According to r²SCAN, Hf4MnRu3 intermetallic (#123) has a Hf 5d PDOS at E_F (states/eV/Hf atom) of 0.20, a Mn 3d PDOS at E_F (states/eV/Mn atom) of 1.43 and a Ru 4d PDOS at E_F (states/eV/Ru atom) of 0.18. At the r²SCAN level, the yttrium ruthenium boride Y3RuB7 (#63) shows a mean net atomic charge of Y from Bader analysis of 1.66 e, a mean net atomic charge of Ru from Bader analysis of -0.01 e and a mean net atomic charge of B from Bader analysis of -0.71 e. At the DFT-LDA level, CBrN (#44) shows a lowest optical-branch frequency at the BZ center (negative for an imaginary mode) of 123.4 cm-1. At the GGA-PBEsol level, MnPtNi4 intermetallic (#65) (remark: without LO-TO splitting) shows a top zone-centre optical mode of 269 cm-1. According to r2SCAN + SOC, MnAu2Zn2 (C2/m) has an Au orbital moment for magnetization along the b axis of 0.018 Bohr magnetons. According to r2SCAN with HSE06 band edges, vanadium on the magnesium site in magnesium niobium nitride Mg2NbN3 (#15) (in the growth that favours it most) (remark: further charges may be stable) has a charge-state +3 formation energy (E_F at the VB maximum) of -3.01 eV, a charge-state +2 formation energy (E_F at the VB maximum) of -2.11 eV, a charge-state +1 formation energy (E_F at the VB maximum) of -0.79 eV, a charge-state 0 formation energy (E_F at the VB maximum) of 1.39 eV and a charge-state -1 formation energy (E_F at the VB maximum) of 3.54 eV. According to r²SCAN, the lithium beryllium chloride Li4BeCl6 (#9) has a mean net atomic charge of Li from Bader analysis of 0.91 e, a mean net atomic charge of Be from Bader analysis of 1.72 e and a mean net atomic charge of Cl from Bader analysis of -0.89 e. According to optPBE-vdW, Ag substituting for Pt in PtPdCuSn (I-4m2) (1 in 8) (remark: doubtful: it includes the strain energy of another functional's geometry) has a ΔE_sub of 1.06 eV. At the r2SCAN+rVV10 level, the tantalum palladium telluride TaPdTe5 (#63) shows an unscreened Drude ħω_p of 3.40 eV, a minimum unscreened plasma energy over polarizations of 0.89 eV, a position of the lowest plasmon resonance of 17.92 eV, a total solar absorptance of an opaque surface of 50 %, a light transmittance τ_v of a 10 nm layer of 37 % and a bandwidth of hyperbolic dispersion of 0.33 eV. According to r²SCAN, a tin monovacancy (VSn) in tetragonal rutile tin(IV) oxide (remark: v_Sn(0) can rearrange into a lower defect; the host may rearrange around v_Sn(0); the host may rearrange around v_Sn(-1); v_Sn can rearrange into a lower defect) has a trap level E_t − E_v (0/-1) of 1.10 eV. At the r²SCAN level, Y5Ru2Zn intermetallic (#140) shows a hull distance of 34 meV/atom, a cohesive energy of 4.65 eV per atom and a ρ of 6.06 g/cm^3. At the r2SCAN+rVV10 level, the (11-1) facet of K3DyAs2S8 (#15) (top layer half a layer of K, then half a layer of K, half a layer of K and S, from the bulk band edges) (remark: 4f levels left out) shows a conduction band minimum below the vacuum level of 2.38 eV. At the r²SCAN level, Ca4Pd7Au6 (Im-3m) shows an elastic stiffness constant C11 of 123 GPa, an elastic stiffness constant C12 of 93.5 GPa and an elastic stiffness constant C44 of 21.3 GPa. According to r²SCAN, Pd3Bi intermetallic (#51) has an imaginary part of the interband dielectric function at 3 eV of 12 and an imaginary part of the interband dielectric function at 5 eV of 7.1. According to r²SCAN, the yttrium vanadium tin germanide YV6Sn4Ge2 (#191) has an unscreened Drude ħω_p of 2.34 eV, a position of the lowest plasmon resonance of 17.08 eV, a total solar absorptance of an opaque surface of 49 %, a light transmittance τ_v of a 10 nm layer of 22 % and an absorptive part ε_2 of the interband dielectric function averaged from 800 to 2500 nm of 28. At the r2SCAN+U level, the lead vanadium tungsten oxide PbVWO6 (#5) shows an avg. Bader vol. (Pb) of 21.6 Å³, an avg. Bader vol. (V) of 6.9 Å³, an avg. Bader vol. (W) of 8.6 Å³ and an avg. Bader vol. (O) of 14.3 Å³. At the r²SCAN level, the palladium rhodium iridium oxide PdRhIrO6 (#163) shows an avg. Bader vol. (Pd) of 12.5 Å³, an avg. Bader vol. (Rh) of 10.6 Å³, an avg. Bader vol. (Ir) of 11.0 Å³ and an avg. Bader vol. (O) of 10.3 Å³. According to r²SCAN, SrNbO2N (strontium niobium oxynitride) (#46) (remark: has imaginary modes) has a clamped-ion dielectric permittivity ε(∞) of 5.91, a refr. index of 2.43, a linear birefringence of 0.163, a reflectivity below the band gap of 0.174, a high-frequency polarizability α_∞ of 9.96 Å³ per formula unit and a highest longitudinal-optic (LO) polar mode frequency of 991 cm-1. At the r²SCAN level, Pt4AlGa3Ge4 (P-43m) (+2% uniaxial strain along [001]) shows a ρ of 10.25 g/cm^3, an average distance from each atom to its closest neighbor of 2.570 Å, a shortest Al–X distance (X in the first shell) of 2.546 Å, a distance from aluminum to the furthest atom in its first coordination sphere of 2.546 Å and a ⟨ε_⊥⟩ of -0.885 %. According to r2SCAN+D4, Bi2Sb2S3 (#166) has a bulk modulus B of 32 GPa. According to r2SCAN+D3(BJ), NbSe2Br2 (C2/m) has a calculated E_g (direct) of 1.131 eV. At the GGA-PBEsol level, LaSbO4 (Cmmm) (remark: doubtful) shows a static k value of 17.0. According to r²SCAN, Ca2CuAu3Sn4 intermetallic (#115) has a magnitude of the Cu quadrupole coupling constant of 4.28 MHz and a highest Cu NQR frequency of 2.14 MHz. According to HSE, the (001) surface of TaPt2 (Pnma) (17.0 Å film) (remark: doubtful: it includes the strain energy of another functional's geometry) has a surface energy γ of 2.19 J/m². According to r2SCAN+rVV10, hexagonal Pm(0001) on top of tetragonal Pr2O2Te(101) has a shortest nearest-neighbor distance across the interface of 2.29 Å and an interface dipole Δ of 2.14 eV. At the r²SCAN level, wurtzite boron monophosphide shows a specific heat c_v at 298 K of 0.692 kJ/(kg K). At the r²SCAN level, GaAg3 intermetallic (#194) shows a ρ of 9.652 g/cm^3, an average distance from each atom to its closest neighbor of 2.862 Å, a cell parameter a of 5.786 Å, a lattice constant c of 4.668 Å and a mean Ga-site bond distance (CN = 12) of 2.878 Å. According to HSE, Sc4HfTiIn6 intermetallic (#139) (remark: doubtful) has an atomic volume of 21.7 Å³/atom. According to GGA-PBEsol, HfIn4C4 (P-3m1) has a modulus of rigidity (G) of 65 GPa and a Young's modulus (Y) of 167 GPa. At the r²SCAN level, the scandium manganese carbide Sc3MnC4 (#71) shows a maximum on-site magnetic moment of 2.56 Bohr magnetons, a net magnetization of 0.00 T, an absolute spin polarisation at the Fermi level of 0.00 % and a magnetic energy difference ΔE = E_other − E_FM (lowest-energy other order) of -43.1 meV per magnetic atom. At the r²SCAN level, ScNbN2 (P63/mmc) shows a modulus of rigidity (G) of 203 GPa, a Young's modulus (Y) of 491 GPa, a Poisson ratio (ν) of 0.21, a ρ of 6.38 g/cm^3, a modulus of hydrostatic compression of 279 GPa and a universal anisotropic index of 0.01. At the r²SCAN level, Sr3Cu2In4 (C2/m) shows a bandwidth of hyperbolic dispersion of 0.00 eV and an absorptive part ε_2 of the interband dielectric function averaged from 800 to 2500 nm of 29.